Simulation summary

1. rubidium sodium platinum carbide (RbNaPtC2) [P2_1/m]: r²SCAN+rVV10 net moment per formula unit 0.00 μB
2. Y2PtSn intermetallic [P2_1/m]: r²SCAN+rVV10 total magnetic moment 0.00 μB per formula unit
3. manganese oxide (MnO) [P4_2/mmc]: OFR2 (remark: not the ground state) net moment 3.35 μB per formula unit
4. Co2Cu3Ni3 intermetallic [Pm]: PBEsol (remark: another spin order may be lower) net moment 4.65 μB/formula unit
5. lithium barium nickel fluoride (LiBaNiF6) [P-31c]: PBE+U (remark: another spin order may be lower) magnetic moment per formula unit 3.00 μB
6. FeCoTi2 [Fm-3m]: r2SCAN (remark: doubtful) net moment 0.97 μB/formula unit
7. iridium oxide (IrO2) [P4_2/mnm]: optB86b-vdW magnetic moment 0.00 μB per formula unit
8. FeAl [Imma]: AM05 (remark: other calculations of this phase find no net moment) total magnetic moment per formula unit 1.67 μB
9. technetium manganese arsenide (Tc2MnAs) [Fm-3m]: r2SCAN magnetic moment per formula unit 2.2 μB
10. Ti2Mn3Pt5Sb5 [Imm2]: r2SCAN total spin moment 14.00 μB per formula unit
11. FeCuAl [P4/nmm]: rVV10 total spin moment per formula unit 1.96 μB
12. rubidium nickel vanadium oxide (Rb2NiV2O7) [P2_12_12]: r2SCAN (remark: another spin order may be lower) magnetic moment per formula unit 1.99 μB
13. Ge2Te3 [P-31m]: rev-vdW-DF2 net magnetic moment per formula unit 0.00 μB
14. magnesium zinc selenide (MgZn3Se4) [I-42m]: r²SCAN+rVV10 magnetic moment 0.00 μB/formula unit
15. FePt intermetallic [Pm-3m]: PBEsol (remark: not the ground state) magnetic moment 3.42 μB per formula unit
16. Ruddlesden-Popper MnCa2O4 [I4_1/acd]: r²SCAN+U magnetic moment 0.00 μB/formula unit
17. strontium copper beryllium silicide (Sr2CuBeSi2) [P-6m2]: r2SCAN total magnetic moment 0.00 μB/formula unit
18. C15 V2Zr: vdW-DF2 total magnetic moment 0.00 μB per formula unit
19. Fe2Co2PtNi intermetallic [P4mm]: PBEsol (remark: another spin order may be lower) net magnetic moment per formula unit 9.99 μB
20. orthorhombic AlDyO3: r²SCAN+rVV10 (remark: 4f moments left out) net magnetic moment 0.00 μB/formula unit
21. NdGa3 intermetallic [Pm-3m]: r²SCAN+rVV10 total spin moment 0.00 μB per formula unit
22. FeRu intermetallic [Pm-3m]: r2SCAN total magnetic moment 0.00 μB/formula unit
23. Ca3Sn2O7 [Cmc21]: r²SCAN+rVV10 magnetic moment per formula unit 0.00 μB
24. Co2Cu5 intermetallic [R-3m]: optPBE-vdW (remark: another spin order may be lower) magnetic moment per formula unit 3.14 μB